Computed values

We ran r²SCAN on La5Sc3 (Cmmm, orthorhombic) and found that its nearest-neighbour La–Sc distance is 3.43 Å and its La–La nearest-neighbor distance is 3.53 Å.
We ran r²SCAN on Sc2Ir3Ga (P-3m1, trigonal) and found that its nearest-neighbour Ir–Ga distance is 2.67 Å and its nearest-neighbour Sc–Ir distance is 2.67 Å.
When NbV3Mo6 (P-1, triclinic) is calculated with r²SCAN, the nearest-neighbour V–Mo distance is 2.58 Å, the Mo–Mo nearest-neighbor distance is 2.64 Å and the nearest-neighbour Nb–V distance is 2.71 Å.
We ran r2SCAN+rVV10 on Ba3AcInS6 (R-3c, rhombohedral) and found that its nearest-neighbour In–S distance is 2.66 Å, its nearest-neighbour Ac–S distance is 2.96 Å and its nearest-neighbour Ba–S distance is 3.21 Å.
When Sr2CaCu4O8 (Cmmm, orthorhombic) is calculated with r²SCAN, the nearest-neighbour Cu–O distance is 1.80 Å, the nearest-neighbour Ca–O distance is 2.43 Å and the nearest-neighbour Sr–O distance is 2.68 Å.
We ran r²SCAN on Pb4HgF10 (R-3m, rhombohedral) and found that its nearest-neighbour Hg–F distance is 2.30 Å and its nearest-neighbour Pb–F distance is 2.46 Å.
When Ag9Si2O8(NO3) (P1, triclinic) is calculated with r²SCAN, the nearest-neighbour N–O distance is 1.26 Å, the nearest-neighbour Si–O distance is 1.63 Å and the nearest-neighbour Ag–O distance is 2.11 Å.
When La3Au7Ge4 (C2/m, monoclinic) is calculated with r²SCAN, the nearest-neighbour Au–Ge distance is 2.58 Å, the nearest-neighbour La–Ge distance is 3.17 Å and the nearest-neighbour La–Au distance is 3.18 Å.
When Hf2IrSi2 (P4/mbm, tetragonal) is calculated with r²SCAN, the Si–Si nearest-neighbor distance is 2.38 Å, the nearest-neighbour Ir–Si distance is 2.42 Å and the nearest-neighbour Hf–Si distance is 2.71 Å.
When EuPt2InSi (P4/nmm, tetragonal) is calculated with r²SCAN, the nearest-neighbour Pt–Si distance is 2.35 Å, the nearest-neighbour Pt–In distance is 2.80 Å and the nearest-neighbour Eu–Pt distance is 3.23 Å.
When SmSnF7 (P2_1/c, monoclinic) is calculated with r²SCAN, the nearest-neighbour Sn–F distance is 1.96 Å and the nearest-neighbour Sm–F distance is 2.24 Å.
When Ca6Ag2Al (Fmmm, orthorhombic) is calculated with r²SCAN, the nearest-neighbour Ca–Ag distance is 3.11 Å and the nearest-neighbour Ca–Al distance is 3.22 Å.